{"formula": "GeReTeS2", "sg": "P21/c", "xc": "HSE", "calculated least direct gap [eV]": 1.04, "calculated band gap with spin-orbit coupling [eV]": 0.86}
{"formula": "Bi11In20AlSe48", "sg": "F222", "xc": "HSEsol", "calculated least direct gap [eV]": 1.58, "calculated band gap with spin-orbit coupling [eV]": 1.27, "density [g/cm³]": 6.24, "energy above competing phases [meV/atom]": 100}
{"formula": "Rb2TlF3", "sg": "C2/m", "xc": "HSE", "calculated least direct gap [eV]": 5.16, "calculated band gap with spin-orbit coupling [eV]": 4.97, "calculated least direct gap with spin-orbit coupling [eV]": 4.99}
{"formula": "Ba2DyWO6", "sg": "C2/m", "xc": "HSE", "remark": "4f levels left out", "calculated least direct gap [eV]": 0.94}